First-principles data

Nb-V-Ir compound Nb2V3Ir in #194 / DFT-r2SCAN / formation enthalpy -0.4 eV/atom
Sc-Ni-Cu compound Sc12Ni6Cu in #204 / DFT-r2SCAN / formation enthalpy -0.3 eV/atom
W-Pt-Ni compound WPtNi6 in #123 / DFT-PBEsol / formation enthalpy -0.1 eV/atom
monoclinic Li2ZrO3 in C2/c / HSEsol / formation enthalpy -2.9 eV/atom [measured: formation enthalpy -1760.2 kJ/mol, or -3.0405 eV/atom (298.15 K)]
Rb2CrPu3O12 in C2/m / r²SCAN+U / formation enthalpy -2.4 eV/atom
Ta4ReWMnCr in Pm, 2 + 2 superlattice / DFT-PBEsol / formation enthalpy -0.2 eV/atom
Li8ZrO6 (lithium zirconium oxide) in #148 / DFT-r2SCAN / formation enthalpy -2.4 eV/atom [measured: formation enthalpy -3564.8 kJ/mol (298 K)]
PtSnO4 (platinum tin oxide) in #65 / DFT-r2SCAN / formation enthalpy -1.2 eV/atom
Ba4MgIn in P4/mmm / OFR2 (remark: doubtful: it includes the strain energy of another functional's geometry) / formation enthalpy -0.2 eV/atom
Sm5Ru19P12 (samarium ruthenium phosphide) in #189 / DFT-r2SCAN / formation enthalpy -0.9 eV/atom
AlVTe2O8 in P21/c / BLYP / formation enthalpy -1.9 eV/atom
U-Pd-Sn compound U2Pd2Sn in #127 / MS-PBEl (remark: doubtful: it includes the strain energy of another functional's geometry) / formation enthalpy -0.1 eV/atom
NbNi2Si2 (niobium nickel silicide) in #139 / AM05 / formation enthalpy -0.7 eV/atom
RbCuFCl2 in #140 / DFT (LDA) (remark: doubtful: it includes the strain energy of another functional's geometry) / formation enthalpy -1.6 eV/atom
Y-Co-Rh compound Y2CoRh in #123 / DFT-r2SCAN / formation enthalpy -0.5 eV/atom
CoSc3O6 (cobalt scandium oxide) in #148 / DFT-r2SCAN / formation enthalpy -3.2 eV/atom
CrGeON in #26 / DFT-r2SCAN / formation enthalpy -0.6 eV/atom
Ga5Al3N7P in #156 / DFT-HSE06 (remark: doubtful: it includes the strain energy of another functional's geometry) / formation enthalpy -0.7 eV/atom
NiAlGe2 (nickel aluminum germanide) in #166 / DFT-r2SCAN / formation enthalpy -0.3 eV/atom
Sr2CrO3 (strontium chromium oxide) in #71 / r²SCAN0 / formation enthalpy -2.8 eV/atom
WTiGeSi3 in P4/mmm / vdW-DF-cx / formation enthalpy -0.4 eV/atom
Cs2ThCl8 (cesium thorium chloride) in #12 / r²SCAN+rVV10 / formation enthalpy -2.1 eV/atom
Ba4Sb2O in Pcca / SCAN / formation enthalpy -1.6 eV/atom
Mn-Fe-Zn compound Mn2FeZn in #216 / DFT-r2SCAN / formation enthalpy 0.2 eV/atom